Simulation summary

r2SCAN gives Sc on Ga's site next to interstitial Ga in wurtzite GaN (space group P63mc) (remark: Sc_Ga–Ga_i(+3) has rearranged away from the named sites; Sc_Ga–Ga_i(+1) has rearranged away from the named sites) an E(3+/+) - E<sub>VBM</sub> of 1.89 eV. r²SCAN+D3(BJ) predicts that Ga<sub>7</sub>AlTe<sub>3</sub>Se<sub>5</sub> (space group P3m1) (biaxially strained by -0.75% in the (0001) plane) has an average electron effective mass of 0.54 m0. r2SCAN gives La2AuAl (space group P4/mmm) a CIE L* of 83, an a* (CIELAB colour) of -1, a CIELAB b* of 3 and a CIE 1976 a,b chroma of 3. HSE06 gives AlB3O6 (space group P63/mmc) a calculated minimum direct band gap of 7.06 eV. r²SCAN+U+rVV10 shifted to the HSE06 gap gives Cs<sub>3</sub>LiCr<sub>2</sub>Cl<sub>9</sub> (space group C2/m) a static index of refraction (electronic only) of 2.61, a high-frequency dielectric constant of 6.79, a real part of the complex refractive index at 589 nm of 1.63, a long-wavelength birefringence of 1.402, a Δn at 589 nm of 0.873 and a direct absorption onset at α = 1 μm⁻¹ of 0.57 eV. GAM gives Ca<sub>2</sub>P (space group Pnnm) a density of states N(E) averaged over approximately E<sub>F</sub> ± 0.2 eV of 0.861 states/eV per atom. HSE06 predicts that BeO (space group P63/m) (remark: doubtful: it includes the strain energy of another functional's geometry) has a ΔE<sub>f</sub> of -2.8 eV atom⁻¹. When BeO (hexagonal, P63mc) is measured, the formation enthalpy is -3.166 eV/atom (293 K). r²SCAN with HSE06 band edges gives K on Ba's site in Ba5SrO6 (space group C2/m) (site 4g at 0 0.34 0) (remark: further charges may be stable) a 0–0 transition energy for electron capture starting from charge state 0 of 2.99 eV, a lattice reorganization energy λ (e⁻ capture, initial q = 0) of 0.66 eV, an average phonon energy for electron capture in charge state 0 of 34 meV, a lower limit on the Huang–Rhys factor for electron capture by a center of charge 0 of 19.2, a classical energy barrier to non-radiative electron capture by the defect in charge state 0 of 2.04 eV and an E<sub>em</sub> (radiative e⁻ capture, initial charge 0) of 2.32 eV.